Calculated properties

When CdMnO2 (R3m) is calculated with MACE-MPA-0 (machine-learned potential) (remark: not the ground state), the cell volume (hexagonal axes) is 186.9 Å³ and the number of atoms in the cell is 12.
When half-Heusler CoSbZr is calculated with HSE06+D3, the unit cell volume (12 atoms) is 209.8 Å³.
When SrPt3Si2 (P63/mmc) is calculated with DFT-r2SCAN, the conventional cell volume is 222.8 Å³ and the number of atoms in the cell is 12.
When Li3TaTe4 (Pm-3m) is calculated with PET-OMat-S (machine-learned potential), the unit cell volume (Z = 1) is 211.3 Å³.